Simulation summary

Cs2RbVF6 (space group R-3m) | r²SCAN+U | unit cell volume (hexagonal axes) 590.1 Å³ | number of formula units Z 3
Br1 K3 O4 (space group I4/mmm) | SevenNet-0 (machine-learned potential) | unit cell volume (16 atoms) 376.1 Å³
Co4 Ir4 Rh1 Ti3 (space group P2/m) | DFT-HSE06 (remark: doubtful: the cell isn't fully relaxed) | unit cell volume (Z = 1) 164.3 Å³
LiH3N3C3Se3Cl (space group R3m) | DFT-PBEsol | unit cell volume (hexagonal axes) 752.3 Å³ | number of atoms in the cell 42 | volume per atom 17.91 Å³
IrNiSi (space group P4/nmm) | DFT (LDA) | unit cell volume 71.90 Å³ | number of formula units Z 2
Co3NiB2 (space group Fmm2) | DFT-PBE | unit cell volume (24 atoms) 208.2 Å³
Cd4 O9 P2 (space group P2₁/c) | DFT-r2SCAN | unit cell volume (Z = 4) 800.4 Å³
Nb11 Ni1 (space group Immm) | SevenNet-0 (machine-learned potential) | unit cell volume 425.0 Å³ | number of atoms in the cell 24
ordered W₀.₂₅Mo₀.₇₅ (space group Immm) | EAM (force field) | unit cell volume 126.0 Å³ | number of atoms in the cell 8
Cr1 O6 Re1 (space group P4/mmm) | DFT-r2SCAN | unit cell volume (Z = 1) 100.5 Å³
As1 F4 I1 (space group P4/nmm) | PBE+D3(BJ) | unit cell volume (Z = 2) 253.8 Å³
B1 YS | DFT-r2SCAN | unit cell volume (Z = 4) 168.5 Å³